Q: What does r2SCAN+rVV10 give for glassy Y₀.₅₄Si₀.₂₇Ti₀.₁₂Hf₀.₀₇O₁.₇₃ (remark: a learned potential made the glass)?
A: The phonon contribution to the entropy at room temperature is 2.23 k_B per atom and the zero-point energy (ZPE) is 75.5 meV per atom.

Q: What does r2SCAN+rVV10 give for glassy ZrHfOx (Zr:Hf = 93:7) (remark: a learned potential made the glass)?
A: The phonon contribution to the entropy at room temperature is 2.26 k_B per atom and the zero-point energy (ZPE) is 68.2 meV per atom.

Q: What does r2SCAN+rVV10 give for glassy Al₀.₇₃Si₀.₂₇O₁.₆₃₅ (remark: a learned potential made the glass)?
A: The phonon contribution to the entropy at room temperature is 1.61 k_B per atom and the zero-point energy (ZPE) is 95.2 meV per atom.

Task: estimate the r2SCAN+rVV10 result for glassy Zn₀.₄Ga₀.₂₄Si₀.₂₁Sn₀.₁₅O₁.₄₈ (remark: a learned potential made the glass).
Answer: phonon contribution to the entropy at room temperature 2.37 k_B per atom and zero-point energy (ZPE) 74.4 meV per atom

Task: estimate the r2SCAN+rVV10 result for glassy Si₀.₉₃Sr₀.₀₇O₁.₉₃ (remark: a learned potential made the glass; the cells have voids).
Answer: phonon contribution to the entropy at room temperature 1.77 k_B per atom and zero-point energy (ZPE) 102 meV per atom

Q: What does r2SCAN+rVV10 give for glassy Ga₀.₄₅In₀.₄₅Zn₀.₁O₁.₄₅ (remark: a learned potential made the glass)?
A: The phonon contribution to the entropy at room temperature is 2.53 k_B per atom and the zero-point energy (ZPE) is 64.8 meV per atom.

Q: What does r2SCAN+rVV10 give for glassy P₀.₁Te₀.₆₄Se₀.₂₆ (remark: a learned potential made the glass)?
A: The phonon contribution to the entropy at room temperature is 5.72 k_B per atom and the zero-point energy (ZPE) is 21.5 meV per atom.

Task: estimate the r2SCAN+rVV10 result for glassy Si₀.₆₇P₀.₂₈K₀.₀₅O₂.₀₆₅ (remark: a learned potential made the glass; the cells have voids).
Answer: phonon contribution to the entropy at room temperature 1.80 k_B per atom and zero-point energy (ZPE) 104 meV per atom

Q: What does r2SCAN+rVV10 give for glassy Zn₀.₅₅Sn₀.₃Ga₀.₁₅O₁.₃₇₅ (remark: a learned potential made the glass)?
A: The phonon contribution to the entropy at room temperature is 2.59 k_B per atom and the zero-point energy (ZPE) is 63.6 meV per atom.

Q: What does r2SCAN+rVV10 give for glassy Bi₀.₆₉Al₀.₂₁Si₀.₁O₁.₅₅ (remark: a learned potential made the glass)?
A: The phonon contribution to the entropy at room temperature is 2.97 k_B per atom and the zero-point energy (ZPE) is 63.3 meV per atom.

Task: estimate the r2SCAN+rVV10 result for amorphous Si61Al27B12 oxide (remark: a learned potential made the glass).
Answer: phonon contribution to the entropy at room temperature 1.70 k_B per atom and zero-point energy (ZPE) 104 meV per atom

Q: What does r2SCAN+rVV10 give for glassy Si₀.₈Ca₀.₂O₁.₈ (remark: a learned potential made the glass)?
A: The phonon contribution to the entropy at room temperature is 1.85 k_B per atom and the zero-point energy (ZPE) is 97.6 meV per atom.

Task: estimate the r2SCAN result for melt-quenched amorphous Zr₀.₆₃Ti₀.₂₇Al₀.₁ (remark: a learned potential made the glass).
Answer: phonon contribution to the entropy at room temperature 4.32 k_B per atom and zero-point energy (ZPE) 29.0 meV per atom

Task: estimate the r2SCAN+rVV10 result for glassy Y₀.₅₁Zr₀.₂₉Lu₀.₁₂Ti₀.₀₈O₁.₆₈₅ (remark: a learned potential made the glass).
Answer: phonon contribution to the entropy at room temperature 2.47 k_B per atom and zero-point energy (ZPE) 63.0 meV per atom

Q: What does r2SCAN+rVV10 give for glassy Al₀.₇₉B₀.₂₁O₁.₅ (remark: a learned potential made the glass)?
A: The phonon contribution to the entropy at room temperature is 1.49 k_B per atom and the zero-point energy (ZPE) is 99.6 meV per atom.

Q: What does r2SCAN+rVV10 give for glassy Sn₀.₆₃Ga₀.₂₇W₀.₁O₁.₉₆₅ (remark: a learned potential made the glass)?
A: The phonon contribution to the entropy at room temperature is 2.33 k_B per atom and the zero-point energy (ZPE) is 70.6 meV per atom.